Simulation summary

According to r2SCAN+rVV10, InBaKAs2 (C2/m) has an electrons per atom (filled shells, K 3p) of 6.0, a band centre from the valence band top (filled shells, K 3p) of -14.52 eV, an electrons per atom (filled shells, Ba 5p) of 6.0, a band centre from the valence band top (filled shells, Ba 5p) of -13.35 eV, an electrons per atom (filled shells, In 5s) of 1.1 and a band centre from the valence band top (filled shells, In 5s) of -5.57 eV.
At the DFT (r2SCAN) level, half-Heusler IrMnSb (F-43m) (remark: metallic, and in good metals electrons carry most of the heat) shows an electronic thermal conductivity by Wiedemann Franz at 300 K (PBEsol) of 15 W/(m K), a bulk over shear modulus of 3.06, a longitudinal sound speed of 4.29 km/s, a transverse sound speed of 2.05 km/s, a mean sound speed of 2.30 km/s, a Debye temperature of 257 K and a minimum lattice thermal conductivity of 0.65 W/(m K).
At the DFT (r2SCAN) level, BiNiDy (F-43m) (600 K) shows a cubic forces at classical thermal displacements percent of harmonic of 21, a four phonon percent of heat carrying phonons scattering of 13 and a tunnelling percent of conductivity of 2.
At the DFT (r2SCAN) level, La2Pd3PtSn4 (P-4m2) shows an absorption of a small sphere in water (400 to 700 nm) of 24 μm²/μm³ and an absorption of a small sphere in water (700 to 1350 nm) of 7.1 μm²/μm³.